{"compound": "RuCa4O6", "space_group": "R-3c, rhombohedral", "method": "MACE-MPA-0 (machine-learned potential)", "cell volume (hexagonal axes, Z = 6) [Å³]": 864.4, "volume per atom [Å³]": 13.10}
{"compound": "Al2SbAs", "space_group": "P-4m2, tetragonal", "method": "r2SCAN meta-GGA", "cell volume [Å³]": 104.3, "number of formula units Z": 1}
{"compound": "HgLiFrS2", "space_group": "I-4m2, tetragonal", "method": "PET-MAD-S 1.6+D3(BJ) (machine-learned potential)", "cell volume (10 atoms) [Å³]": 267.8}
{"compound": "SnIn2Te4", "space_group": "C2/c, monoclinic", "method": "r2SCAN+rVV10", "cell volume (Z = 4) [Å³]": 963.5}
{"compound": "Ga4Se3S", "space_group": "P3m1", "method": "SevenNet-l3i5+D3(BJ) (machine-learned potential)", "cell volume [Å³]": 190.6, "number of formula units Z": 1}
{"compound": "cubic potassium hexafluorosilicate", "space_group": "Fm-3m, cubic", "method": "r2SCAN meta-GGA", "cell volume (Z = 4) [Å³]": 521.3}
{"compound": "Magnéli phase tetravanadium heptoxide", "method": "DFT (PBEsol)", "cell volume [Å³]": 216.5, "number of formula units Z": 2}
{"compound": "ordered In0.5Al0.5N", "space_group": "P3m1, trigonal", "method": "WC", "cell volume [Å³]": 52.24, "number of atoms in the cell": 4, "volume per atom [Å³]": 13.06}
{"compound": "FeVSb", "space_group": "F-43m, cubic", "method": "r2SCAN meta-GGA", "cell volume (Z = 4) [Å³]": 190.5}
{"compound": "cubic cesium hafnium bromide", "method": "PBEsol+D3(BJ)-ATM", "cell volume [Å³]": 1158, "number of formula units Z": 4, "volume per atom [Å³]": 32.16}
{"compound": "sodium hydrosulfide (NaHS)", "space_group": "P21/m, monoclinic", "method": "DFT (PBEsol)", "cell volume (6 atoms) [Å³]": 99.53}
{"compound": "InCdMoF6", "space_group": "P312, trigonal", "method": "WC", "cell volume [Å³]": 161.0, "number of atoms in the cell": 9}
{"compound": "iron (Fe)", "space_group": "Fm-3m, cubic", "method": "SCAN", "remark": "doubtful", "cell volume [Å³]": 39.25, "number of atoms in the cell": 4}
{"compound": "InV4Ta12Se7", "space_group": "P4mm, tetragonal", "method": "r2SCAN+rVV10", "cell volume [Å³]": 429.6, "number of atoms in the cell": 24}
{"compound": "SnIn", "space_group": "C2/m, monoclinic", "method": "PET-OMat-S (machine-learned potential)", "cell volume [Å³]": 222.2, "number of atoms in the cell": 8, "volume per atom [Å³]": 27.77}
{"compound": "Zr2NbCN2", "space_group": "P3m1, trigonal", "method": "PET-OMAD-S (machine-learned potential)", "cell volume [Å³]": 69.52, "number of atoms in the cell": 6}